Calculated properties

With DFT (PBEsol), we obtain for GaP (Pa-3) a cell volume (Z = 8) of 293.6 Å³ and a volume per atom of 18.35 Å³.
Calculations on SiSn (P3m1) with r2SCAN meta-GGA yield a cell volume of 1034 Å³ and a number of formula units Z of 19.
Calculations on Sr$_{2}$SeH$_{2}$ (I4/mmm) with BEEF-vdW yield a cell volume of 210.3 Å³ and a number of formula units Z of 2.
With r2SCAN meta-GGA, we obtain for In4NP2As (P3m1) a cell volume (Z = 2) of 379.3 Å³.
Calculations on GaAlSc$_{2}$N$_{4}$ (C2/m) with HSE06 hybrid DFT yield a cell volume of 160.4 Å³ and a number of atoms in the cell of 16.
With r²SCAN+SOC, we obtain for L12 Pd$_{3}$Ti (Pm$\bar{3}$m) a cell volume of 59.00 Å³ and a number of atoms in the cell of 4.
With r²SCAN+rVV10, we obtain for Au₂MgSiTe₄ (I4̄2m) a cell volume of 482.2 Å³ and a number of formula units Z of 2.
With r2SCAN meta-GGA, we obtain for BaCd2Ge2 (I4/mmm) a cell volume of 251.6 Å³ and a number of formula units Z of 2.
Calculations on PtIrSi (F$\bar{4}$3m) with r2SCAN meta-GGA yield a cell volume (Z = 4) of 179.7 Å³.
Calculations on rutile manganous fluoride (P4$_{2}$/mnm) with r2SCAN meta-GGA yield a cell volume of 77.87 Å³ and a number of formula units Z of 2.
With r2SCAN meta-GGA, we obtain for Ge$_{2}$Si$_{5}$C$_{5}$ (Cm) (remark: doubtful) a cell volume (24 atoms) of 331.2 Å³.
With EAM (force field), we obtain for CoPt5 (C2/m) a cell volume (Z = 2) of 171.9 Å³.